Computed values

| Crystal | Symmetry | Case | Functional | Remark | Result |
|---|---|---|---|---|---|
| FeMnNiSn | F-43m | - | DFT-r2SCAN | metallic, and in good metals electrons carry most of the heat | K/G 2.03; speed of longitudinal sound waves 5.23 km s⁻¹; vt 2.85 km s⁻¹; mean sound velocity vm 3.18 km s⁻¹; T_Debye 395 K; minimum lattice thermal conductivity 1.1 W/m-K |
| O6SrTa2(10-1) slab | C2/m | terminated by O over O and Ta | DFT-r2SCAN | - | surface formation energy 0.67 J m⁻² |
| HP1-SiS2 | P21/c | -3.6% uniaxial strain along [001] | MACE-MPA-0+D3(BJ) (machine-learned potential) | - | energy relative to the unstrained structure 6.788 meV atom⁻¹; uniaxial tensile stress (negative in compression) -2.443 GPa |
| Ge4Se9 | Pca21 | germanium-site vacancy (V_Ge), Wyck. 4a, frac. coords. 0.17 0.81 0.92, most defect-favoring growth limit | r²SCAN+rVV10 with HSE06 band edges | further charges may be stable | midgap formation energy 1.25 eV |
| GaPtV | P63/mmc | - | DFT-r2SCAN | not the ground state; doubtful | bulk modulus K 202 GPa |
| InNa6Tl3 | P21/m | - | r²SCAN, from the Fermi surface | - | mean plasma frequency 2.94 eV |
| Ca2FeGaO5 | Pnma | (001) surface, ending in 2 O over O | r²SCAN+U | - | surface formation energy 1.26 J m⁻² |
| Na2O8PTbW | Ibca | - | DFT-r2SCAN | - | 5d-projected electron count per Tb site in the occupied bands 1.2; band center ε_5d − E_VBM of occupied Tb states -2.92 eV; 5d-projected electron count per W site in the occupied bands 3.2; band center ε_5d − E_VBM of occupied W states -3.15 eV; 3p-projected electron count per P site in the occupied bands 1.0; band center ε_3p − E_VBM of occupied P states -4.65 eV |